Formula; Symmetry; Case; Theory; Result
ordered Ga0.2Al0.8N; No. 156; temperature: 300, grain: 20; Boltzmann equation in PET-MAD, on a structure that the potential relaxed and DFT didn't; "Tr(κ_L)/3 at room temperature (BTE, ML interatomic potential) 138.39 W/(m·K); average lattice thermal conductivity without isotope scattering at room temperature from the Boltzmann transport equation with a machine-learned interatomic potential 147.19 W/(m·K); MLIP-BTE average phonon linewidth normalized by frequency at room temperature 0.19 %; τ_4ph⁻¹/τ_tot⁻¹ for heat-carrying phonons at room temperature (machine-learned potential, Boltzmann equation) 2.3 %; cutoff MFP giving half of the total lattice thermal conductivity at room temperature by the BTE with a machine-learned force field 131.5 nm; mean LTC in 20 nm grains at room temperature from Boltzmann transport calculations using a machine-learned force field 21.14 W/(m·K)"
AlCrO3; R-3; temperature: 300; Boltzmann equation in PET-OMat, on a structure that the potential relaxed and DFT didn't; "Tr(κ_L)/3 at room temperature (BTE, ML interatomic potential) 27.00 W/(m·K); BTE-calculated κ_latt in the direction of easiest heat flow at room temperature (ML interatomic potential) 28.62 W/(m·K); MLIP-BTE phonon thermal conductivity at room temperature, minimised over all directions 26.19 W/(m·K); κ_L,max/κ_L,min at room temperature (MLIP, BTE) 1.09; average lattice thermal conductivity without isotope scattering at room temperature from the Boltzmann transport equation with a machine-learned interatomic potential 27.17 W/(m·K); MLIP-BTE average phonon linewidth normalized by frequency at room temperature 0.71 %"
TaPO5; No. 85; temperature: 300; Boltzmann equation in PET-MAD, on a structure that the potential relaxed and DFT didn't; "Tr(κ_L)/3 at room temperature (BTE, ML interatomic potential) 7.50 W/(m·K); BTE-calculated κ_latt in the direction of easiest heat flow at room temperature (ML interatomic potential) 8.05 W/(m·K); MLIP-BTE phonon thermal conductivity at room temperature, minimised over all directions 6.40 W/(m·K); κ_L,max/κ_L,min at room temperature (MLIP, BTE) 1.26; average lattice thermal conductivity without isotope scattering at room temperature from the Boltzmann transport equation with a machine-learned interatomic potential 7.51 W/(m·K); MLIP-BTE average phonon linewidth normalized by frequency at room temperature 1.70 %"
AlCs5O4; No. 14; temperature: 300; Boltzmann equation in PET-MAD, on a structure that the potential relaxed and DFT didn't; "Tr(κ_L)/3 at room temperature (BTE, ML interatomic potential) 0.37 W/(m·K); BTE-calculated κ_latt in the direction of easiest heat flow at room temperature (ML interatomic potential) 0.42 W/(m·K); MLIP-BTE phonon thermal conductivity at room temperature, minimised over all directions 0.29 W/(m·K); κ_L,max/κ_L,min at room temperature (MLIP, BTE) 1.43; average lattice thermal conductivity without isotope scattering at room temperature from the Boltzmann transport equation with a machine-learned interatomic potential 0.37 W/(m·K); MLIP-BTE average phonon linewidth normalized by frequency at room temperature 7.59 %"